We ran r2SCAN meta-GGA on hexagonal Sb3Sc2Y3 (P6_3/mcm) and found that its cell volume is 410.1 Å³ and its number of formula units Z is 2.